TiTaPt2 (Cmmm, no. 65) | r2SCAN | log moment slope with log volume: 1.79 | hydrostatic bulk modulus: 236 GPa
CuPt-ordered InGaP2 (R3m) | a fit to the RPA's screening (on r2SCAN's bands) | inverse range of the screening: 1.22 Å⁻¹
cubic lead fluoride | r2SCAN | isochoric specific heat at 298 K: 0.289 J/(g K)
Fr2AgGaF6 (Fm-3m) | r2SCAN+D3(BJ)-ATM | formation energy: -2.68 eV per atom
ordered Ge0.3125Si0.6875 (Cm, no. 8) | r2SCAN with spin–orbit coupling | valence split off energy: 0.13 eV | valence spin splitting: 0.00 meV | conduction spin splitting: 1 meV
La2Rh4InGa3 (P-4m2) | r2SCAN | colour CIELAB (L*): 79 | colour CIELAB (a*): -2 | colour CIELAB (b*): 2 | colour CIELAB (C*): 3
Bi2MgInO6 (R3, no. 146) | r2SCAN | elastic constant (C11): 209 GPa | elastic constant (C12): 114 GPa | elastic constant (C13): 71.7 GPa | elastic constant (C33): 152 GPa | elastic constant (C44): 54.3 GPa | elastic constant (C14): 4.7 GPa
G-type cerium disilicate | r2SCAN+U | energy above hull: 6 meV/atom | density: 4.79 g/cm³; vs observed: density 4.81 g/cm³ (type G (pseudo-orthorhombic, P21/n), powder, 293 K, pycnometer)
Sr3LaMg8 (R3m, no. 160) | r2SCAN | bulk modulus: 30 GPa
La10Ga3Te3 (P-62m, no. 189) | r2SCAN | states at the Fermi level per eV per atom of its element (La 5d): 0.96 | states at the Fermi level per eV per atom of its element (La 4f): 0.088 | states at the Fermi level per eV per atom of its element (Ga 4s): 0.010 | states at the Fermi level per eV per atom of its element (Ga 4p): 0.55 | states at the Fermi level per eV per atom of its element (Te 5s): 0.012 | states at the Fermi level per eV per atom of its element (Te 5p): 0.064
Ag2TaV2Se6 (C2/m, no. 12) | r2SCAN | nearest neighbours (V–Se): 2.55 Å | nearest neighbours (Ta–Se): 2.56 Å | nearest neighbours (Ag–Se): 2.77 Å
BaSr2Pd6Sn3 (C2/m, no. 12) | r2SCAN | bulk modulus: 61 GPa
CaLaNi2 (R3m) | r2SCAN+rVV10 | states at the Fermi level: 0.70 per eV per atom
La2MgPd2 (P4/mbm, no. 127) | r2SCAN | shear modulus: 22.7 GPa | Young's modulus: 60.9 GPa | Poisson ratio: 0.34 | density: 6.83 g/cm³ | hydrostatic bulk modulus: 64.9 GPa | universal anisotropy index: 0.56
Mg2Rh12B7 (P-6, no. 174) | r2SCAN | states at the Fermi level per eV per atom of its element (Rh 4d): 0.57 | states at the Fermi level per eV per atom of its element (B 2p): 0.085
Fe3B2 (P4/mbm, no. 127) | r2SCAN | highest phonon frequency: 739 cm-1 | mean phonon frequency: 364 cm-1 | Debye temperature of the mean phonon frequency: 698 K | widest phonon gap: 151 cm-1 | zero point energy: 67.6 meV/atom | isochoric specific heat at 298 K: 0.505 J/(g K)